{"formula": "TmScO2Te", "sg": "P21/m", "xc": "HSE", "remark": "4f levels left out", "calculated band gap [eV]": 2.11}
{"formula": "Mn₂Ga₃Se₆", "sg": "C2/m", "xc": "HSE", "calculated band gap [eV]": 1.59}
{"formula": "M'-lutetium tantalate", "sg": "P2/c", "xc": "DD-RSH-CAM", "calculated band gap [eV]": 7.09}
{"formula": "NaCl-type gallium antimonide", "xc": "r²SCAN", "calculated band gap [eV]": 0.00, "observed": "GaSb (phase not stated): band gap 0.67 eV (near room temperature)"}
{"formula": "RhPdP", "sg": "P4/nmm", "xc": "HSE", "calculated band gap [eV]": 0.00}
{"formula": "Ba2NiC2", "sg": "P-3m1", "xc": "r²SCAN", "calculated band gap [eV]": 0.00}
{"formula": "Zn₄Cu₄As₃P", "sg": "I4mm", "xc": "LDA", "calculated band gap [eV]": 0.00}
{"formula": "TiTeSe2", "sg": "Pm", "case": "+2.4% uniaxial strain along [100]", "xc": "HSE06+D3(BJ)", "calculated band gap [eV]": 0.00}
{"formula": "Ti₃C₂", "sg": "P-3m1", "xc": "OFR2", "calculated band gap [eV]": 0.00}
{"formula": "Sn₆SSe₄Te", "sg": "P3m1", "case": "lattice fixed to that of Ge₆SSe₄Te", "xc": "HSE", "calculated band gap [eV]": 0.00}
{"formula": "Rb₂K₂AgAuAs₂", "sg": "Pm", "xc": "r²SCAN", "calculated band gap [eV]": 1.37}
{"formula": "SrMgZnSb₂", "sg": "Cmc2₁", "xc": "GGA-PBEsol", "calculated band gap [eV]": 0.00}
{"formula": "Cs₂TiWN₄", "sg": "I-4", "xc": "HSE", "calculated band gap [eV]": 2.48}
{"formula": "Cs₂GeTe₃O₁₂", "sg": "R-3m", "xc": "HSE", "calculated band gap [eV]": 2.45}
{"formula": "Cd₅TeS₄", "sg": "P3m1", "xc": "HSE", "calculated band gap [eV]": 0.56, "observed": "CdS0.8Te0.2 (alloy): optical gap 2.0 eV (film, direct allowed transition, Tauc plot)"}
{"formula": "Sr2PtCmO6", "sg": "P21/c", "xc": "HSE", "calculated band gap [eV]": 0.00}